Simulation summary

compound	space group	theory	mean atomic volume [Å3/atom]
SnCdSeO₆	No. 149	r2SCAN	12.1